Simulation summary

Rb5Pd2Cl9 in P2/m
functional: r2SCAN+rVV10
conventional cell volume (16 atoms): 506.1 Å³
volume per atom: 31.63 Å³

Nb4HgAlC2 in P-6m2
functional: DFT-PBEsol
unit cell volume (8 atoms): 119.2 Å³
volume per atom: 14.90 Å³

fluorite-type barium chloride
functional: DFT (LDA)
unit cell volume: 364.3 Å³
number of formula units Z: 4

CsLiCl2 in P4/nmm
functional: DFT-PBEsol
cell volume (8 atoms): 219.4 Å³

tetragonal CdSeSnTe in P4/mmm
functional: DFT-PBE
volume of the conventional unit cell (4 atoms): 112.8 Å³
volume per atom: 28.19 Å³

rhombohedral AlCdGa3MgO8 in R3m
functional: DFT-PBEsol
volume of the unit cell (hexagonal axes): 452.3 Å³
number of formula units Z: 3

Li2CaY3S6 in C2/m
functional: hybrid DFT (HSE06)
cell volume (Z = 2): 500.8 Å³

monoclinic BaFe3LaO7 in P21
functional: r2SCAN+U
unit cell volume (24 atoms): 369.8 Å³

YZnAsO in P4/nmm
functional: HSE06+D3
unit cell volume: 131.4 Å³
number of atoms in the cell: 8

trigonal CaCl6CsSb in P312
functional: DFT (r2SCAN)
volume of the conventional unit cell: 332.4 Å³
number of atoms in the cell: 9

rhombohedral Cu2InN in R-3m
functional: hybrid DFT (HSE06)
conventional cell volume (hexagonal axes, 12 atoms): 166.6 Å³
volume per atom: 13.88 Å³

rocksaline MgN2W
functional: MACE-MPA-0 (machine-learned potential)
volume of the conventional unit cell (8 atoms): 80.28 Å³

double perovskite Ca2NbO6Sc
functional: DFT (r2SCAN)
volume of the unit cell: 243.8 Å³
number of atoms in the cell: 20

Cs2SnCl5I in I4mm
functional: r2SCAN+D3(BJ)
unit cell volume (Z = 2): 604.4 Å³

orthorhombic Lu2NbO8Ta in Immm
functional: DFT-PBE
volume of the conventional unit cell: 312.6 Å³
number of formula units Z: 2
volume per atom: 13.03 Å³

AgCl in Pm-3m
functional: DFT-PBEsol
unit-cell volume: 36.90 Å³
number of atoms in the cell: 2